Computed values

Task: estimate the r2SCAN+U+rVV10 result for Fr3Mn2Cl8 in C2/m.
Answer: spin polarisation of current 100 %

Task: estimate the r²SCAN result for Pa₂CmO₆ in P3̄m1, No. 164.
Answer: spin polarisation of current 100 %

Task: estimate the r²SCAN result for CsTc(PO₄)₂ in R3̄, No. 148.
Answer: spin polarisation of current 100 %

Q: What does r2SCAN+U give for RbCu₂SnF₈ in P1̄, No. 2?
A: The spin polarisation of current is -100 %.

Q: What does r²SCAN give for Na₄AuPu₃S₈ in C2/m, No. 12?
A: The spin polarisation of current is -8 %.